C20H14BN (P21) | r2SCAN+rVV10 | theoretical min. direct gap 2.34 eV
Ca2Al2O5 (dicalcium aluminate) (No. 69) | DFT (r2SCAN) | highest polar LO phonon frequency 905 cm^-1
BaNi2Si (No. 194), neutral V_{Ni} center, 32-atom cell, μi = μi(pure element) | LAK (remark: doubtful: it includes the strain energy of another functional's geometry) | E_f 0.84 eV
Rb2SnSi3O9 (No. 176) | DFT (r2SCAN) | root mean square atomic displacement (Rb, ∥ c, 298 K) 0.122 Å | u_rms,⊥c(Rb, 298 K) 0.119 Å | root mean square atomic displacement (Sn, ∥ c, 298 K) 0.058 Å | u_rms,⊥c(Sn, 298 K) 0.068 Å | root mean square atomic displacement (Si, ∥ c, 298 K) 0.071 Å | u_rms,⊥c(Si, 298 K) 0.066 Å
BaSrVF6 (No. 163) | r2SCAN + spin-orbit coupling | total spin magnetisation (μ₀M_spin) 0.21 T
ZrNbTe4 (No. 12) | r2SCAN+rVV10 (remark: the magnetic order is undecided) | magnetic moment 0.02 μB per atom
SrGa4(112) (I4/mmm) contact to silicon carbide (100) (F-43m) | r2SCAN+rVV10 with HSE06 band edges (remark: this method failed a lab check: a barrier's change between two metals on one substrate) | electron injection barrier 0.20 eV | hole injection barrier 2.03 eV
NbPt6Ga (No. 225) | DFT (r2SCAN) | incompressibility 256 GPa
LuNpO4 (P4/mmm) | DFT (r2SCAN) | hole effective density of states (Nv) at 300 K 2.9e+20 cm^-3 | valence-band separation Ev1 − Ev2 within the VBM spin channel 0.00 eV | absolute energy difference between the majority- and minority-spin VBMs 0.62 eV
KHgCrCl6 (No. 163) | r2SCAN+U+rVV10 | magnetic moment 0.00 μB per atom
YScO2(O2) (Cm) | DFT (r2SCAN) | rms vibrational amplitude of O in the a direction at 298 K 0.070 Å | rms displacement u_rms of O along [010] at T = 298 K 0.077 Å | root mean square atomic displacement (O, ∥ c, 298 K) 0.074 Å
R3m GeTe(11-20) on I-42d ZnGeP2(110) | r2SCAN+rVV10 with HSE06 band edges | Ec(GeTe) - Ec(ZnGeP2) -0.490 eV
YCo (No. 11) | hybrid DFT (HSE06) | electronic density of states near the Fermi level (within about 0.4 eV) 0.551 states/eV per atom
La2FeC2 (No. 12) | DFT (r2SCAN) | worst-axis resistivity scaling figure of merit ρ0 × λ 76.1 ×10⁻¹⁶ Ω m²
Gd2ZnGa3 (Cm) | DFT (r2SCAN) | volume per atom 20.2 Å^3/atom
Zn2MnF6 (I4/m) | r2SCAN+U | E_f -2.68 eV/atom
AlMoO4 (No. 65), at 600 kelvin | r2SCAN+U | lattice thermal conductivity (kL) 9.9 W/m-K | κL (isotopically pure) 10 W/m-K | lattice thermal conductivity κL for 100 nm grains 7.7 W/m-K | phonon thermal diffusivity 2.6 mm²/s | volumetric heat capacity at constant volume 3.74 MJ/(m³ K) | heat-capacity-weighted anharmonic linewidth (% of frequency) 3.8
CaCuSi (P63/mmc) | DFT (r2SCAN) | electronic DOS at the Fermi energy 0.62 per eV per atom
SrHfWO6 (No. 163) | DFT (r2SCAN) | O NQCC (absolute value) 0.819 MHz | highest nuclear quadrupole resonance frequency of oxygen 0.217 MHz
MgZr2 (No. 12) | DFT-PBEsol (remark: doubtful: it relaxed to a cell whose proportions differ from the given one's by over 8%) | theoretical bandgap 0.00 eV
Si3GeTe4I4 (No. 1), (010) in-plane biaxial strain of -0.75% | DFT (LDA) | theoretical bandgap 0.58 eV
Heusler CuAuZn2 (No. 225) | DFT (r2SCAN) | theoretical density 11.5 g/cm3
K6MgBr8 (No. 225) | DFT (r2SCAN) | E_f -1.93 eV/atom
Ta5Pt (No. 12), (1 0 0) surface plane, t_film = 14.4 Å | DFT (r2SCAN) | vacuum work function 4.13 eV
Hf4SbC2As (No. 187) | DFT (r2SCAN) | electronic density of states near the Fermi level (within about 0.2 eV) 0.475 states/eV per atom
Al2Si2O5(OH)4 (Cc) | r2SCAN+rVV10 | electron effective mass parallel to the layers 0.49 m₀ | electron effective mass for density of states calculations 0.48 m₀ | effective DOS Nc (T = 300 K) 8.4e+18 cm^-3 | energy separation to the next conduction band 0.63 eV | hole mass 17 m₀ | intralayer hole effective mass 13 m₀
In3Ga2P5 (No. 44), (0 1 0) surface plane, t_film = 10.1 Å | HSEsol | surface ionization potential (IP) 5.46 eV
NiAu4 (No. 87), (1 1 0) surface plane, t_film = 8.9 Å | DFT (r2SCAN) | vacuum work function 5.12 eV
niobium monoboride (010) (Cmcm)/yttrium oxyfluoride (0001) (R-3m) stack | r2SCAN+rVV10 | shortest distance across the interface 2.23 Å | interface dipole potential step ΔV 1.64 eV
Ba3Lu4O9 (R3) | DFT (r2SCAN) | stiffness coefficient c15 2.6 GPa
Ag2PbGeS4 (Ama2) | DFT (r2SCAN) | refractive index for light polarized along the a axis 2.831 | refractive index for light polarized along the b axis 2.751 | refractive index nc (E ∥ c) 2.750
MgBeO2 (Pna21), N on O's site, site 4a at 0.11 0.15 0.43 | r2SCAN with HSE06 band edges | acceptor ionization energy (0/1−) 2.85 eV | charge-state transition level (0/1−) under the CBM 3.70 eV